r²SCAN gives OSc₂Si₂Y₂ [I4/mmm, tetragonal] a N(EF) of 0.37 per eV per atom.